[r2SCAN] NbPSe (space group Immm, No. 71): superconducting gap = 0.091 meV, gap spread = 120 %, London penetration depth = 79 nm, coherence length = 680 nm, Sommerfeld coefficient with phonon enhancement = 3.3 mJ/(K² mol of formula units), states of both spins at Fermi level = 0.33 per eV per atom